- Na2YAgBr6 in R3: DFT (LDA) electron band mass 0.37 m0
- Pb3(B3O7)(NO3) in Pnma: DFT-r2SCAN electron band mass 4.70 m0
- AgSbF4 in P4/mmm: vdW-DF-C09 electron band mass 0.47 m0
- Cs3AlTe3 in P21/c: r2SCAN+rVV10 electron band mass 0.95 m0